Computed values

At the r2SCAN+U level, Cs3Na2UCl9 in P-3m1 shows an electric field gradient (EFG) Vzz at sodium nuclei of 0.29 ×10²¹ V/m², a ηQ(Na) of 0.00, an abs(CQ) for Na of 0.721 MHz and a highest Na NQR frequency of 0.360 MHz. According to r2SCAN+rVV10, P63/mmc MoTe2(0001) on Fm-3m Rb2S(111) has a separation work of 0.221 J/m^2, a shortest interatomic distance across the interface of 3.59 Å and a dipole potential step across the interface of 1.30 eV. At the DFT (r2SCAN) level, Ag8In in I4/mmm shows a modulus of rigidity (G) of 27.6 GPa, an E of 75.8 GPa, a Poisson's coefficient ν of 0.37, a ρ of 10.2 g/cm3, a B of 98.9 GPa and an elastic anisotropy (universal index) of 1.6. According to DFT (r2SCAN), Ru2MnMgC in #123 has a reflectivity (450 nm) of 50 %, a reflectivity (550 nm) of 48 %, a reflectivity (633 nm) of 50 % and a reflectivity (650 nm) of 51 %.